First-principles data

[r2SCAN] Ag₂PtCl₆ (Fm3̄m): cell volume (36 atoms) = 826.5 Å³
[LDA] Pb₂ZrTiO₆ (P4mm): cell volume (10 atoms) = 130.0 Å³, volume per atom = 13.00 Å³